Calculated properties

| Crystal | Symmetry | Case | Method | Remark | Energy relative to the P63/mmc structure [meV/atom] |
|---|---|---|---|---|---|
| CrSb | P63/mmc | started as wurtzite | revPBE | doubtful: it includes the strain energy of another functional's geometry | 271.7 |
| CuSe | P4/nmm | - | PET-OMAD-S (machine-learned potential) | doubtful: it includes the strain energy of another functional's geometry | 7.40 |